Computed values

Q: What does r2SCAN give for neutral antisite Sc on the Ru sublattice (Sc_Ru) in rhombohedral Sc4RuRh2Sn intermetallic [R-3m, rhombohedral] (32-atom supercell)?
A: The mean outward NN displacement Δr around the defect is 0.144 Å and the maximum atomic displacement in the host lattice is 0.179 Å.

Q: What does r2SCAN give for a neutral Cu monovacancy (V_Cu) in triclinic TiCuAl2 intermetallic [P1, triclinic] (36-atom supercell)?
A: The mean outward NN displacement Δr around the defect is 0.005 Å and the maximum atomic displacement in the host lattice is 0.075 Å.

Task: estimate the r2SCAN result for neutral antisite Ge on the In sublattice (Ge_In) (site 1 of 3) in tetragonal ordered BaIn2Ge0.5Sn1.5 [P-4m2, tetragonal] (30-atom supercell).
Answer: mean outward NN displacement Δr around the defect -0.101 Å and maximum atomic displacement in the host lattice 0.105 Å

Q: What does r2SCAN give for a neutral Ag monovacancy (V_Ag) in rhombohedral Sc4Pt2PdAg intermetallic [R-3m, rhombohedral] (32-atom supercell)?
A: The mean outward NN displacement Δr around the defect is -0.072 Å and the maximum atomic displacement in the host lattice is 0.079 Å.